Calculated properties

| compound | space group | method | n(0) | electronic dielectric constant | n at 589 nm | zero-frequency electronic birefringence Δn(0) | optical birefringence at 589 nm | lowest photon energy with direct absorption coefficient α$_{dir}$ ≥ 1 μm⁻¹ [eV] |
|---|---|---|---|---|---|---|---|---|
| TmYCr$_{2}$O$_{8}$ (thulium yttrium chromium oxide) | No. 22 | r²SCAN+U shifted to the HSE06 gap | 2.16 | 4.69 | 2.54 | 0.173 | 0.123 | 2.32 |